Calculated properties

F3 In1 [Pm3̄m], conduction electrons by r2SCAN + spin-orbit coupling → S (900 K, doping 1e+18 cm⁻³) -529 μV K⁻¹, S (900 K, doping 1e+19 cm⁻³) -333 μV K⁻¹, S (900 K, doping 1e+20 cm⁻³) -151 μV K⁻¹
Pd2Au2Ag3 [C2/m], (001) surface, 12.5 Å film by r2SCAN meta-GGA → surface energy per unit area 1.18 J m-2
Al3 Ca1 La1 O7 [Cmm2] by r2SCAN meta-GGA → electron–LO-phonon coupling constant α_e 2.67, conduction-band polaron binding energy 163 meV, polaron-renormalized electron effective mass 0.91 m₀, hole Fröhlich parameter α_h 7.18, mean longitudinal optical phonon energy 59 meV
C₂H₂F₃NO [P2₁2₁2₁] by r2SCAN meta-GGA → bandgap (r2SCAN, SOC not included) 5.36 eV
Al1 Ir1 Ti1 Zn1 [F4̄3m] by r2SCAN meta-GGA (remark: signs depend on the cell's orientation) → piezoelectric coefficient d14 4.7 pC/N
CuGaTeSe [Cc], Te on Se's site, in the growth that favours it most by r2SCAN+rVV10 with HSE06 band edges → formation energy at the VBM for charge state 0 0.04 eV
MgAu4Al2 [P63/mmc] by r2SCAN meta-GGA → Au 5d electron count per atom (filled states) 9.7, mean energy of the filled gold 5d states measured from the Fermi level -5.51 eV, Al 3p electron count per atom (filled states) 2.6, mean energy of the filled aluminum 3p states measured from the Fermi level -4.57 eV
Mg2 Mn1 O3 [Immm] by r2SCAN+U → computed smallest valence-to-conduction band separation at the same k-point 3.26 eV
C14H16N8O4Pt [P-1] by r2SCAN+rVV10 → formation enthalpy -0.12 eV atom⁻¹
InAsSe3 [Cmc21], Sn on As's site by DD-RSH-CAM (remark: further charges may be stable) → (+1/-1) charge transition level above the VBM 0.79 eV, (+1/-1) charge transition level below the CBM 0.46 eV
L12 Ni₃In by GW (G₀W₀@PBEsol) → average DOS within approximately ±0.2 eV of the Fermi level 0.964 states/eV per atom, spin polarization ratio near the Fermi energy -40.69 %
Ba8 Ir2 Rh1 [C2/m] by r2SCAN+rVV10 → ω_p 1.95 eV, v_F,rms 3.11 ×10⁵ m/s, product of electrical resistivity ρ and carrier mean free path λ 42.6 ×10⁻¹⁶ Ω m², minimum unscreened plasma frequency 1.78 eV, ω_p,max 2.18 eV, electrical resistivity times electron mean free path (ρ·λ) for transport along the best axis 34.9 ×10⁻¹⁶ Ω m²